Computed values

According to PET-OMAD-S (machine-learned potential), wurtzite InSb in P63mc has a unit cell volume (Z = 2) of 138.4 Å³ and a volume per atom of 34.60 Å³.

At the PET-MAD-S 1.6 (machine-learned potential) level, Ba5SnS6 in C2/m shows a volume of the conventional unit cell of 759.6 Å³ and a number of atoms in the cell of 24.

At the HSE level, ScTiZr6Cu4 in I4mm shows a unit cell volume of 454.4 Å³, a number of atoms in the cell of 24 and a volume per atom of 18.94 Å³.

According to rev-vdW-DF2, Sn3Ge5Se8 in P1 has a volume of the unit cell of 401.5 Å³ and a number of formula units Z of 1.

At the r²SCAN level, Ag2Hg7P8Br6 in C2/m shows a unit cell volume of 1143 Å³ and a number of formula units Z of 2.

According to PET-OMAD-S (machine-learned potential), Ti3Zr in Pmm2 has a unit cell volume of 72.67 Å³ and a number of formula units Z of 1.

According to PBE+D3(BJ), TeSe5 in P1 has a cell volume of 154.0 Å³ and a number of atoms in the cell of 6.

According to PET-OMat-S+D3(BJ) (machine-learned potential), rhombohedral tungsten disulphide has a unit cell volume (hexagonal axes) of 158.6 Å³, a number of atoms in the cell of 9 and a volume per atom of 17.62 Å³.

At the MACE-MPA-0 (machine-learned potential) level, NbVF6 in I4/mmm shows a unit cell volume of 272.7 Å³ and a number of formula units Z of 2.

According to HSE06+D3, MgGe4S2 in P2/m has a unit cell volume of 312.6 Å³ and a number of atoms in the cell of 14.

At the HSE12s level, Gd2Li2In in P4/mbm shows a unit-cell volume of 246.8 Å³ and a number of formula units Z of 2.

According to GGA-PBEsol, Au2SnGeTe4 in Fmm2 has a cell volume (32 atoms) of 997.9 Å³.

At the LAK level, LaPtIrGe2 in I-4m2 shows a unit cell volume (10 atoms) of 195.9 Å³ and a volume per atom of 19.59 Å³.

According to GGA-PBE, Cs2YScO4 in Cmc21 has a cell volume V of 844.5 Å³ and a number of atoms in the cell of 32.

At the GGA-PBEsol level, Pd9InSn2 in P4/mmm shows a cell volume (Z = 1) of 188.2 Å³.

According to r2SCAN+SOC, IrNiCu in I4mm has a volume of the unit cell of 73.28 Å³ and a number of formula units Z of 2.

At the r²SCAN level, Sr2AlGe in P21/m shows a cell volume (Z = 2) of 247.4 Å³ and a volume per atom of 30.93 Å³.

According to GGA-PBEsol, SrCa2P2 in P-3m1 has a unit cell volume (Z = 1) of 138.4 Å³ and a volume per atom of 27.69 Å³.

At the r²SCAN level, aluminium (Al) in Cmcm shows a volume of the conventional unit cell (4 atoms) of 69.02 Å³.

At the r2SCAN+rVV10 level, K6O2Se in P-31m shows a volume of the conventional unit cell (9 atoms) of 282.1 Å³ and a volume per atom of 31.34 Å³.

At the GGA-PBE level, CaLa3In4 in I4mm shows a unit cell volume (Z = 2) of 488.4 Å³.

According to r²SCAN, Bi5SbWO12 in P1 has a volume of the conventional unit cell (19 atoms) of 294.7 Å³ and a volume per atom of 15.51 Å³.

According to r²SCAN, Hf6Sn3C4 in P63/mmc has a unit-cell volume of 427.4 Å³ and a number of atoms in the cell of 26.

At the r2SCAN+rVV10 level, PbMgTeO6 in P42nm shows a unit cell volume of 213.8 Å³ and a number of atoms in the cell of 18.